At the r2SCAN level, orthorhombic Al4CoPr [Pmma, no. 51] shows a 5d-projected electron count per Pr site in the occupied bands of 2.5, an EF-referenced center of mass of the occupied Pr 5d partial DOS of -2.64 eV, a 3d-projected electron count per Co site in the occupied bands of 8.1, an EF-referenced center of mass of the occupied Co 3d partial DOS of -2.17 eV, a 3p-projected electron count per Al site in the occupied bands of 2.1 and an EF-referenced center of mass of the occupied Al 3p partial DOS of -3.67 eV.
According to r2SCAN, tetragonal GaCoFe2N [P4/mmm, no. 123] has a 3d-projected electron count per Fe site in the occupied bands of 6.7, an EF-referenced center of mass of the occupied Fe 3d partial DOS of -2.83 eV, a 3d-projected electron count per Co site in the occupied bands of 7.8, an EF-referenced center of mass of the occupied Co 3d partial DOS of -2.51 eV, a 4s-projected electron count per Ga site in the occupied bands of 1.3 and an EF-referenced center of mass of the occupied Ga 4s partial DOS of -8.06 eV.